Computed values

1. Ni3Pt4Cu (P4/mmm): LDA+SOC (remark: another spin order may be lower) net magnetic moment 2.18 μB/formula unit